Calculated properties

According to vdW-DF2, MgGa2Se3Te [P1] has a volume of the unit cell of 211.6 Å³, a number of formula units Z of 1 and a volume per atom of 30.23 Å³.
At the DFT-r2SCAN level, In3GaP3As [Cm] shows a volume of the unit cell of 398.9 Å³ and a number of formula units Z of 2.
At the PET-OMat-S (machine-learned potential) level, the Mg-Cu-Ag compound Mg$_{2}$Cu$_{3}$Ag [R$\bar{3}$m] shows a volume of the unit cell (hexagonal axes) of 282.0 Å³ and a number of atoms in the cell of 18.
At the Stillinger-Weber (force field) level, HgZn$_{3}$Se$_{2}$Te$_{2}$ [R3m] shows a volume of the unit cell (hexagonal axes) of 638.7 Å³, a number of formula units Z of 3 and a volume per atom of 26.61 Å³.
According to DFT-PBE, MgAg [R-3m] has a volume of the unit cell (hexagonal axes, 6 atoms) of 111.0 Å³ and a volume per atom of 18.50 Å³.
At the DFT-r2SCAN level, Ba$_{3}$HfTa$_{4}$O$_{15}$ (barium hafnium tantalum oxide) [Pc] shows a volume of the unit cell (Z = 2) of 646.3 Å³ and a volume per atom of 14.05 Å³.
At the DFT-PBEsol level, SnHf$_{2}$SiO$_{8}$ [P2] shows a volume of the unit cell of 130.4 Å³ and a number of formula units Z of 1.
According to DFT-r2SCAN, CeCoSi$_{2}$ (cerium cobalt silicide) [Cmcm] has a volume of the unit cell of 265.6 Å³, a number of formula units Z of 4 and a volume per atom of 16.60 Å³.
According to MACE-MPA-0 (machine-learned potential), Na$_{2}$S$_{2}$O$_{5}$ [P2$_{1}$/m] has a volume of the unit cell (18 atoms) of 271.7 Å³.
According to Tersoff (force field), GeSi$_{2}$ [Imm2] has a volume of the unit cell of 250.2 Å³ and a number of atoms in the cell of 12.
At the DFT-r2SCAN level, LiNiAlSi [F-43m] shows a volume of the unit cell (Z = 4) of 187.0 Å³.
At the DFT-PBEsol level, ZrSi$_{2}$Ge$_{3}$ [P3m1] shows a volume of the unit cell of 141.2 Å³ and a number of atoms in the cell of 6.
At the DFT-PBEsol level, 2H-ScCuO2 [P63/mmc] shows a volume of the unit cell (8 atoms) of 100.9 Å³ and a volume per atom of 12.61 Å³.
At the vdW-DF3-opt1 level, Ba$_{5}$Bi$_{2}$OTe [P4/mmm] shows a volume of the unit cell of 341.4 Å³ and a number of formula units Z of 1.
According to vdW-DF-C09, SnWS$_{4}$ (tin tungsten sulfide) [P1] has a volume of the unit cell of 121.1 Å³ and a number of formula units Z of 1.
According to DFT-PBE, the Co-Fe compound CoFe [R$\bar{3}$m] has a volume of the unit cell (hexagonal axes) of 68.36 Å³, a number of formula units Z of 3 and a volume per atom of 11.39 Å³.
At the DFT-PBEsol level, CsMo20Sb8P16 [P-6m2] shows a volume of the unit cell of 845.1 Å³ and a number of atoms in the cell of 45.
At the N12 level, the Nb-Ni-Pt compound NbNiPt [C2/c] shows a volume of the unit cell of 171.1 Å³ and a number of formula units Z of 4.
At the rev-vdW-DF2 level, WMoS3Se [P3m1] shows a volume of the unit cell of 111.4 Å³ and a number of atoms in the cell of 6.
According to DFT-r2SCAN, MgTi2Rh5B2 [P4/mbm] has a volume of the unit cell (20 atoms) of 254.8 Å³ and a volume per atom of 12.74 Å³.
According to DFT-r2SCAN, BeB11C3 [Cm] has a volume of the unit cell (Z = 2) of 225.3 Å³.
According to DFT-r2SCAN, AgCuAl$_{2}$O$_{4}$ (silver copper aluminum oxide) [P$\bar{6}$m2] has a volume of the unit cell of 83.62 Å³ and a number of atoms in the cell of 8.
According to r2SCAN+rVV10, Be$_{2}$F$_{3}$I [Cm] has a volume of the unit cell of 225.5 Å³ and a number of formula units Z of 2.
According to DFT-PBEsol, the Mn-Pb compound MnPb$_{4}$ [Fmmm] (remark: not the ground state) has a volume of the unit cell (20 atoms) of 559.6 Å³ and a volume per atom of 27.98 Å³.